First-principles data

Li2MgPb (Fm-3m), electrons by r2SCAN+SOC (remark: The undoped crystal's own electrons and holes change the coefficient by 10 μV/K or more up to 10²¹ per cm³ at 300 K, up to 10²¹ at 600 K and up to 10²¹ at 900 K, and the second set's often at heavier doping and lower temperature too. Those values, of which some even have their sign reversed, hang on the overlap, and on giving electrons and holes the same relaxation time. r2SCAN can close a real gap. HSE06 gives these bands no gap) -> thermopower at 900 K for a doping level of 1e+18 cm⁻³ 4 μV/K, thermopower at 900 K for a doping level of 1e+19 cm⁻³ 4 μV/K, thermopower at 900 K for a doping level of 1e+20 cm⁻³ 3 μV/K, thermopower at 900 K for a doping level of 1e+21 cm⁻³ 2 μV/K
CeIrAlH2 (P63/mmc) by DFT (r2SCAN) -> size of the H NMR quadrupolar coupling CQ 0.071 MHz, position of the highest-frequency peak in the hydrogen NQR spectrum 0.053 MHz